crystal; space group; case; functional; result
YHf5N6; C2/m; -; RPBE; adsorption energy of H by RPBE -0.466 eV
(001)-oriented Sn2Cu9Y surface; P4/mbm, #127; -; RPBE; "adsorption energy of H by RPBE -0.05 eV; adsorption energy of O by RPBE -0.15 eV; adsorption energy of H less that of O by RPBE 0.10 eV"
(113)-oriented Ga2Ni9Mn surface; P4/mmm, #123; -; RPBE; adsorption energy of H by RPBE -0.61 eV
B2 MnZn; Pm-3m; (110) surface; RPBE; "adsorption energy of H by RPBE -0.23 eV; adsorption energy of OH by RPBE -0.34 eV; adsorption energy of H less that of OH by RPBE 0.11 eV"
(100)-oriented Ni2LaSbAs surface; P4/nmm, #129; -; RPBE; "adsorption energy of H by RPBE -0.468 eV; adsorption energy of CO by RPBE -1.51 eV; adsorption energy of H less that of CO by RPBE 1.04 eV"
(100)-oriented InEu3O surface; Pm-3m, #221; -; RPBE; "adsorption energy of H by RPBE -0.63 eV; adsorption energy of NH by RPBE -1.02 eV; adsorption energy of H less that of NH by RPBE 0.39 eV"